Calculated properties

Formula; Space group; Method; Remark; Result
tongbaite (Cr₃C₂); -; SCAN; in its own antiferromagnetic order; total magnetic moment 0.00 μB per formula unit
PbMg₈Be₇Te₁₆; I4̄; HSEsol; -; total spin moment 0.00 μB/formula unit
RbFe₂F₆; P4₂/mmc; r2SCAN+U; -; magnetic moment 0.00 μB per formula unit
Sr₅PtCdTl; Ima2; r²SCAN; -; net magnetic moment 0.00 μB/formula unit
TaV₃Fe₂B₄; Amm2; r²SCAN; -; magnetic moment 0.00 μB per formula unit
CoThCl6; P21/c; r2SCAN+U+rVV10; the magnetic order is undecided; magnetic moment 3.00 μB per formula unit
SrRhIO6; P312; r2SCAN+rVV10; -; total magnetic moment 0.00 μB per formula unit
RbGeI₃; R3c; r2SCAN+rVV10; -; net moment per formula unit 0.00 μB
CuSeCl₇; P1; r²SCAN; -; total spin moment 0.00 μB/formula unit
La₄N₃F; Pm3̄m; r²SCAN; -; magnetic moment 0.00 μB/formula unit
Rb₂TlRuF₆; Fm3̄m; r²SCAN; another spin order may be lower; total spin moment 1.0 μB per formula unit
chalcopyrite-type CuPN₂; -; HSE06+D3; -; total magnetic moment 0.00 μB per formula unit
Cu₂HfS₂Cl₂; P3̄m1; r2SCAN+rVV10; -; total spin moment per formula unit 0.00 μB
MnCrB₄; P6/mmm; HSEsol; -; net magnetic moment 5.24 μB/formula unit
B2BiAs; P-4m2; r2SCAN+rVV10; -; magnetic moment 0.00 μB per formula unit
Sr3La5Al8O24; Pm-3m; r²SCAN; the magnetic order is undecided; magnetic moment per formula unit 2.90 μB
CoFe; R-3m; r²SCAN; -; total spin moment per formula unit 4.45 μB
CrFe₂Pd₂; I4/mmm; PBEsol+SOC; "doubtful: the result may owe much to the strain of another method's geometry; another spin order may be lower"; magnetic moment per formula unit 3.12 μB
NF₃; P2₁3; rev-vdW-DF2; -; net moment 0.00 μB/formula unit
Be4IrO7; F-43m; r²SCAN; -; magnetic moment 0.00 μB per formula unit
SnS; Pnma; HSE06+D3; -; net magnetic moment 0.00 μB per formula unit
WRuCoAl9; R3; SOGGA; another spin order may be lower; total magnetic moment per formula unit 1.20 μ_B
half-Heusler TiCoSb; -; RPBE; -; total spin moment 0.00 μB/formula unit
Li₄Ca₂MgGe₂N₆; C2/m; r²SCAN; -; magnetic moment per formula unit 0.00 μB
BeAlReO6; P1; r2SCAN+rVV10; -; net moment per formula unit 0.00 μB
RbV₃TaO₉; Pmn2₁; PBE+U; another spin order may be lower; net magnetic moment 3.00 μB/formula unit
Mn₂AuC; R3̄m; r²SCAN; other calculations of this phase find no net moment; magnetic moment per formula unit 5.63 μB
Sr₃AuPO₂; P4mm; r²SCAN; -; total magnetic moment per formula unit 0.00 μB
Ir7TcN16; P1; r²SCAN; -; total magnetic moment 0.00 μB per formula unit
Mg2YNi9; R-3m; PBE; -; total spin moment 0.00 μB/formula unit
CoCuAl₂; P6̄m2; PBE; another spin order may be lower; total spin moment 0.79 μB per formula unit
PdN₆O₁₄; P2₁/c; r²SCAN; -; magnetic moment 0.00 μB per formula unit